First-principles data

compound & space group & functional & result \\
\hline
CsPt$_8$Si$_8$ & No. 2 & r²SCAN & conventional cell volume 325.7 Å³; number of formula units Z 1; volume per atom 19.16 Å³ \\
wurtzite MgSe & P63mc & PBE & conventional cell volume 110.0 Å³; number of atoms in the cell 4; volume per atom 27.50 Å³ \\
Au2Ag2Al & I4/mmm & PBEsol & conventional cell volume (Z = 2) 163.9 Å³; volume per atom 16.39 Å³ \\
Co$_3$CuTi$_4$ & No. 229 & r²SCAN & conventional cell volume (16 atoms) 218.2 Å³ \\
MnP-type IrSi & Pnma & LDA & conventional cell volume (8 atoms) 110.4 Å³ \\
PtPbAsO6 & P312 & PBEsol & conventional cell volume (Z = 1) 114.2 Å³ \\
beta1-trinickel silicide & - & PBEsol & conventional cell volume 41.48 Å³; number of atoms in the cell 4 \\
Ca2AuP2 & P4/mbm & r²SCAN & conventional cell volume (Z = 2) 206.7 Å³ \\